Calculated properties

revPBE+D3(BJ) run on CsGeI3 in P4/mbm finished: unit cell volume = 418.4 Å³, number of atoms in the cell = 10
SevenNet-0 (machine-learned potential) run on NaNbO₂ in P-3m1 finished: unit cell volume (Z = 4) = 201.4 Å³, volume per atom = 12.59 Å³